Simulation summary

Q: What does the study of adsorption in HSE06+D4 (starting from r2SCAN's structures) give for the MgZnSi2As4(100) surface (I-4)?
A: The adsorption energy of O by HSE06+D4 is -2.09 eV, the adsorption energy of S by HSE06+D4 is -2.22 eV and the adsorption energy of O less that of S by HSE06+D4 is 0.135 eV.

Q: What does the study of adsorption in HSE06+D4 (starting from r2SCAN's structures) give for the chalcopyrite MgSiAs2(110) surface (I-42d)?
A: The adsorption energy of O by HSE06+D4 is 0.10 eV, the adsorption energy of S by HSE06+D4 is -0.53 eV and the adsorption energy of O less that of S by HSE06+D4 is 0.632 eV.